First-principles data

| compound | space group | functional | result |
|---|---|---|---|
| ZrNb₂ | I4/mmm | r2SCAN meta-GGA | imaginary part of the dielectric constant due to interband transitions at 0.5 eV 125; imaginary part of the dielectric constant due to interband transitions at 0.75 eV 68; imaginary part of the dielectric constant due to interband transitions at 1 eV 43; imaginary part of the dielectric constant due to interband transitions at 1.25 eV 26; imaginary part of the dielectric constant due to interband transitions at 1.5 eV 29; imaginary part of the dielectric constant due to interband transitions at 2 eV 20 |
| Ti6NbMn2 | C2/m | r2SCAN meta-GGA | imaginary part of the dielectric constant due to interband transitions at 3 eV 21; imaginary part of the dielectric constant due to interband transitions at 5 eV 9.7 |